Computed values

formula	symmetry	method	mean interatomic distance between zinc and its 6 nearest neighbouring atoms [Å]
ordered Mg0.75Zn0.25F2	Immm	PBEsol	2.036